{"formula": "RaBaN2H2", "sg": "P4mm", "xc": "GGA-PBEsol", "ρ [g/cm^3]": 6.16}
{"formula": "YSc2S4", "sg": "Cmcm", "xc": "r2SCAN+rVV10", "ρ [g/cm^3]": 3.63, "E_coh per atom [eV per atom]": 5.88, "DOS(E_F) [per eV per atom]": 0.40}
{"formula": "ScRh2Zn5", "sg": "R-3m", "xc": "r²SCAN", "ρ [g/cm^3]": 8.21, "E_coh per atom [eV per atom]": 3.15, "DOS(E_F) [per eV per atom]": 0.46}
{"formula": "K3N2O2(N3)", "sg": "P-1", "xc": "r²SCAN", "ρ [g/cm^3]": 2.13, "energy relative to competing phases [meV per atom]": 60, "E_coh per atom [eV per atom]": 3.77}
{"formula": "Li2MnOsO6", "sg": "R3", "xc": "r²SCAN", "ρ [g/cm^3]": 6.38, "E_coh per atom [eV per atom]": 4.88, "DOS(E_F) [per eV per atom]": 0.146}
{"formula": "NaMg2GaS4", "sg": "I-4", "xc": "r²SCAN", "ρ [g/cm^3]": 2.44, "energy relative to competing phases [meV per atom]": 66, "E_coh per atom [eV per atom]": 3.73}
{"formula": "CsRbO", "sg": "R3m", "xc": "r²SCAN", "ρ [g/cm^3]": 4.12, "energy relative to competing phases [meV per atom]": 19, "E_coh per atom [eV per atom]": 2.49}
{"formula": "Mg7Mn2O9", "sg": "P-31m", "xc": "r2SCAN+U", "ρ [g/cm^3]": 4.03, "energy relative to competing phases [meV per atom]": 15}